crystal & symmetry & case & method & remark & result & experimental value \\
\hline
gallium aluminum nitride GaAl$_{3}$N$_{4}$ & P-4m2 & uniaxial strain ε = +3% along [001] & PBE+D3(BJ) & - & energy relative to the unstrained cell 5.777 meV/atom; uniaxial stress, positive in tension 5.699 GPa & - \\
barium magnesium antimonide BaMg$_{2}$Sb$_{2}$ & P-3m1 & - & DFT-HSE06 & - & theoretical least direct gap 2.13 eV; density 4.40 g/cm³; energy above competing phases -111 meV/atom & density 4.47 g/cm³ (Al2CaSi2 type, X-ray density) \\
Si$_{6}$GeC$_{5}$ & P31m & uniaxial strain ε = +1.5% along [11-20] & DFT-PBE & - & hole mass (harmonic mean over directions) 0.531 m_e; energy relative to the unstrained cell 2.770 meV/atom; uniaxial stress, positive in tension 5.174 GPa & - \\
MS2-LiB & P63/mmc & - & PBEsol with the coupling to phonons & - & Sommerfeld coefficient γ 1.11 mJ/(mol K²) & - \\
sodium lead selenide NaPb$_{2}$Se$_{3}$ & Immm & - & DFT-r2SCAN & - & density 6.84 g/cm³; cohesive energy 3.13 eV/atom; states at Fermi level 0.581 per eV per atom & - \\
CsVF6 & R-3 & - & DFT-r2SCAN & - & density 3.64 g/cm³; energy above competing phases -150 meV/atom; cohesive energy 4.44 eV/atom & - \\
Ba3V2O8 & R-3m & - & DFT-r2SCAN & - & density 5.16 g/cm³; energy above competing phases -141 meV/atom; cohesive energy 6.08 eV/atom & density 5.14 g/cm³ (hexagonal, 298 K) \\
antimony selenide (Sb$_{2}$Se$_{3}$) & Pnma & two-dimensional crystal, 2L & PBE+D4 & - & cleavage energy 0.53 J/m2 & - \\
U$_{3}$BC$_{3}$ & P4/nmm & - & DFT-r2SCAN & - & density 12.97 g/cm³; energy above competing phases 23 meV/atom; cohesive energy 6.84 eV/atom; states at Fermi level 0.82 per eV per atom & - \\
L1₁-ordered PtCu & - & ε$_{biax}$ = +1% in the (0001) plane & DFT-PBEsol & - & lowest optical phonon at the zone centre (negative if imaginary) 118.9 cm⁻¹; resistivity from phonons at 300 K (in the basal plane) 2.867 μΩ cm; resistivity from phonons at 300 K (along c) 5.336 μΩ cm; electron-phonon coupling constant λ 0.146; electrons' mean free path at 300 K 27.64 nm & - \\
Na2GaAlSi2O8 & P-4 & - & DFT-r2SCAN & - & volume 13.3 Å³/atom & - \\
sodium barium hydride NaBaH$_{3}$ & Pm-3m & - & DFT-r2SCAN & - & density 3.54 g/cm³; energy above competing phases 29 meV/atom; cohesive energy 2.49 eV/atom & - \\
thallium niobate (TlNbO$_{3}$) & P4mm & - & DFT-r2SCAN & - & net moment 0.00 μB/atom & - \\
cesium gallium sulfide Cs$_{3}$GaS$_{3}$ & C2/m & - & DFT-HSE06 & - & theoretical least direct gap 3.64 eV & - \\
silicon tetrafluoride (SiF$_{4}$) & I-43m & - & r2SCAN+rVV10 & - & theoretical least direct gap 9.59 eV & - \\
potassium sodium tin iodide KNaSn$_{2}$I$_{6}$ & R3 & - & DFT-HSE06 & - & theoretical least direct gap 1.90 eV & - \\
tin bismuth telluride SnBi$_{4}$Te$_{7}$ & P-3m1 & ε$_{biax}$ = +1.2% in the (0001) plane & vdW-DF-C09 & - & theoretical smallest direct gap 0.286 eV & - \\
Ti$_{2}$TaPd$_{3}$Si$_{2}$Ge & Pm & - & SevenNet-0 (machine-learned potential) & - & bulk modulus 163 GPa & - \\
lead mercury chloride PbHgCl$_{4}$ & I4$_{1}$/a & - & HSE06+D3 & - & energy of formation -1.04 eV/atom & - \\
intermetallic LiHgZn & Pnma & - & DFT-r2SCAN & - & width of the hyperbolic range of photon energy 0.00 eV; chroma C* 7; lightness L* 85; redness a* 7; yellowness b* 1; least plasma energy over polarisations 5.65 eV & - \\
RaBaNH & R-3m & - & DD-r2SCANH with spin-orbit coupling & - & excess of the least direct gap over the band gap by DD-r2SCANH 0.00 eV & - \\
cesium iron oxide CsFeO$_{2}$ & I-42d & gap: own, wavelength: 589, thickness: 500 & r2SCAN+U & - & theoretical height of the onset of absorption above the band gap 0.04 eV; spread of the onset of absorption between polarisations 0.03 eV; absorption coefficient at 589 nm 0.00 per μm; limiting solar efficiency of a film 500 nm thick 0.5 %; refractive index at 589 nm 2.09; birefringence at 589 nm 0.040 & - \\
intermetallic TiTaCu$_{2}$ & Fm-3m & - & EAM (force field) & - & lowest optical phonon at the zone centre (negative if imaginary) 171.3 cm⁻¹ & - \\
Li5MnO6 & P-3 & - & r2SCAN+U & - & largest atomic moment 2.64 μB; magnetisation 0.00 T; lead of parallel spins over the best other order -22 meV per magnetic atom & - \\
Ge$_{2}$O & P-3m1 & - & DFT-r2SCAN & doubtful: it relaxed to a cell whose proportions differ from the given one's by over 8% & resistivity times mean free path, ρλ (in the basal plane) 6.644 10⁻¹⁶ Ω m²; resistivity times mean free path, ρλ (along c) 18.68 10⁻¹⁶ Ω m² & - \\
marcasite-type RuAs2 & Pnnm & - & DFT-r2SCAN & - & theoretical band gap 0.57 eV & optical gap 0.8 eV (powder, 295 K, approximate, diffuse reflectance) \\
lithium tin fluoride LiSnF$_{3}$ & R3m & - & rev-vdW-DF2 & - & density 4.51 g/cm³ & - \\
Cu$_{4}$I$_{3}$Cl & P-43m & - & r2SCAN+rVV10 & - & energy of formation -0.25 eV/atom & - \\
intermetallic Na$_{15}$Y$_{3}$Cu$_{2}$ & P4/mmm & - & DFT-r2SCAN & - & density 1.85 g/cm³; cohesive energy 1.83 eV/atom; states at Fermi level 0.52 per eV per atom & - \\
ilmenite-type magnesium metagermanate & - & - & r2SCAN+rVV10 & - & density 5.00 g/cm³; energy above competing phases 0 meV/atom; cohesive energy 5.29 eV/atom & density 4.97 g/cm³ (ilmenite) \\
Ca2RhN2 & I4/mmm & - & DFT-r2SCAN & - & volume 15.8 Å³/atom & - \\
NaN3 & R-3m & - & PET-OMAD-S (machine-learned potential) & - & lowest optical phonon at the zone centre (negative if imaginary) 119.8 cm⁻¹ & - \\